Simulation summary

We ran r2SCAN on SnPdSb (space group P2₁/c, No. 14) and found that its calculated energy band gap is 0.00 eV.

When GaHf₂C (space group P6₃/mmc, No. 194) is calculated with r2SCAN, the D_calc is 11.24 g cm⁻³, the formation energy ΔEcp relative to the most competing phases is 19 meV atom⁻¹, the cohesive energy per atom is 6.69 eV/atom and the density of states at the Fermi level is 0.25 per eV per atom.

We ran r2SCAN on In₁₉Mg (space group P4/mmm, No. 123) and found that its L* (CIELAB colour) is 96, its color coordinate a* is 0.00, its CIELAB b* (+ yellow, − blue) is 0.00 and its CIELAB chroma is 0.00.

When VNi6Cu (space group P-6m2) is calculated with r2SCAN, the calculated energy band gap is 0.00 eV.

When ordered Sn₀.₅Si₀.₅O₂ (space group P4̄2₁m, No. 113) is calculated with GW (G0W0@HSE06), the calculated energy band gap is 4.99 eV.

When the Ga_Al–C_N complex in AlN is calculated with PBE0, the (+1/0) defect level above the top of the valence band is 1.07 eV and the (0/-1) defect level above the top of the valence band is 2.03 eV.

We ran r2SCAN+rVV10 on YKFr₂At₆ (space group Fm3̄m, No. 225) and found that its me* (DOS) is 1.1 m_e, its CB effective density of states at room temperature is 3e+19 cm⁻³, its gap to the next-higher conduction band is 0.00 eV, its hole effective mass mh* is 1.3 m_e, its mdh* is 5.3 m_e and its VB effective density of states at room temperature is 3e+20 cm⁻³.

When CaMn(SeO4)2 (space group R-3) is calculated with r2SCAN+U shifted to the HSE06 gap, the ordinary index no at 589 nm (E ⊥ c) is 1.86 and the index of refraction for c-polarized light (589 nm) is 1.82.

We ran r2SCAN on Ag₆PdCa₂ (space group C2/m, No. 12) and found that its interband contribution to ε2 at 3 eV is 4.0 and its interband contribution to ε2 at 5 eV is 4.8.

We ran PET-OMAD-S (machine-learned potential) on In₂Ag₂Te₃S (space group C2, No. 5) and found that its lowest q = 0 optical phonon frequency ν_opt (minus sign if imaginary) is 28.92 cm⁻¹.

When Cl diffusing interstitially in AlLaO₃ (rhombohedral, q = -1) is calculated with HSE06 (remark: The lowest form's or the saddle's largest moves, in the smaller cell and then in HSE06, add up to over 0.8 Å, so HSE06's value is less sure; this method missed its lab check), the Em (3D) is 0.97 eV.

When HoKFr₂Cl₆ (space group Fm3̄m, No. 225) is calculated with r2SCAN+rVV10 (remark: 4f levels left out), the E_hull is 0.0 meV atom⁻¹, the D_calc is 4.22 g cm⁻³ and the heat of formation with spin-orbit effects included is -2.528 eV/atom.

When MnBiRbTe₃ (space group P2₁/m, No. 11) is calculated with r2SCAN+rVV10, the principal EFG component Vzz at the Rb site is -1.17 ×10²¹ V/m², the η of the EFG at Rb is 0.33, the size of the Rb NMR quadrupolar coupling CQ is 3.78 MHz, the max. NQR freq. (Rb) is 1.92 MHz, the principal EFG component Vzz at the Bi site is -6.54 ×10²¹ V/m² and the η of the EFG at Bi is 0.21.

We ran r2SCAN on ordered In₀.₁₂₅Ga₀.₇₅Al₀.₁₂₅ (space group Amm2, No. 38) and found that its interband contribution to ε2 at 3 eV is 5.3 and its interband contribution to ε2 at 5 eV is 1.5.

We ran r2SCAN+rVV10 shifted to the HSE06 gap on NiTeSe₂ (space group P2₁, No. 4) and found that its calculated absorption onset energy minus bandgap is 0.40 eV, its E_onset (direct absorption, α = 10/μm) is 1.97 eV, its α_dir(589 nm) is 19 per μm and its limiting efficiency of a 0.5-micrometre-thick solar cell based on the direct absorption spectrum is 21.6 %.

When Tl₅LaS₄ (100) (space group C2/m, No. 12) (16.6 Å thick layer) is calculated with HISS, the calculated energy band gap is 1.78 eV.

When NiCoMoSi₆ (space group Imm2, No. 44) is calculated with PBEsol, the ΔEf is -0.33 eV/atom.

We ran r2SCAN on Sc₈Te₃ (100) (space group C2/m, No. 12) (top layer Sc, then Sc and Sc and, on the other side, top layer ScTe₂, then Te) and found that its mean E_surf is 1.01 J/m^2 and its average tensile surface stress (τ11 + τ22)/2 is 0.7 N/m.

When NiCdMg₃Ca₂S₇ (space group R3m, No. 160) is calculated with r2SCAN, the elastic shear modulus is 48 GPa and the E is 118 GPa.

When F on O's site next to Si on Hf's site in HfZrO4 (space group Pc) (an ordered alloy) is calculated with r2SCAN (remark: some electrons of F_O–Si_Hf(-5) may be the host's own; F_O–Si_Hf(-5) may not be converged), the metastable (-4/-5) defect level above the top of the valence band is 4.67 eV.

We ran r2SCAN on ZnCdSiS₄ (space group I4̄, No. 82) and found that its volume is 21.6 Å3/atom.

We ran HSE06+D3 on N₂H₈ThW₆S₂₀Br₁₄ (space group R3̄, No. 148) and found that its volume is 23.0 Å3/atom.

When Mn₃Ba₃N₅ (space group P1̄, No. 2) is calculated with r2SCAN, the conduction-band effective mass at 17° from [101̄] is 1.7 m_e, the conduction-band effective mass at 21° from [101] is 3.5 m_e and the effective electron mass at 17° to the b* axis is 5.9 m_e.

When TiZnO₃ (space group P1̄, No. 2) is calculated with r2SCAN, the bulk modulus K is 65 GPa.